* Ag4P2S7 [C2/c], (001)-oriented surface, Ag-terminated, with S beneath: DFT-r2SCAN isotropic part of the surface stress tensor (positive for tension) -0.3 N/m
* Fe2CoPt3 [Cmmm], at 20 GPa: DFT-PBEsol net magnetic moment μ 1.40 μ_B/atom
* RbHTeOF4 [C2/c]: DFT-r2SCAN ∂Eg/∂p -10.3 meV/GPa, calculated band gap volume deformation potential 0.19 eV, calculated volume deformation potential of the minimum direct band gap 0.57 eV, bulk modulus 18.6 GPa
* Zr4SbAsP2 [P-6m2]: DFT-r2SCAN EFG Vzz (Sb) -4.65 ×10²¹ V/m², ηQ(Sb) 0.00, abs(CQ) for Sb 61.1 MHz, highest NQR transition frequency for Sb 18.3 MHz, EFG Vzz (As) -1.51 ×10²¹ V/m², ηQ(As) 0.00